DFT results

Task: estimate the r2SCAN+D3(BJ) result for rhombohedral AlTe (R3m).
Answer: unit cell volume (hexagonal axes) 374.9 Å³ and number of formula units Z 6

Q: What does vdW-DF3-opt2 give for monoclinic Sc3Au2Al2Zn2 (Cm)?
A: The unit cell volume is 320.2 Å³, the number of formula units Z is 2 and the volume per atom is 17.79 Å³.

Task: estimate the PET-OMAD-S (machine-learned potential) result for Hf2Ti2In (Immm).
Answer: unit cell volume (Z = 2) 195.7 Å³ and volume per atom 19.57 Å³

Task: estimate the vdW-DF3-opt2 result for orthorhombic GdScO3.
Answer: unit cell volume 249.4 Å³, number of atoms in the cell 20 and volume per atom 12.47 Å³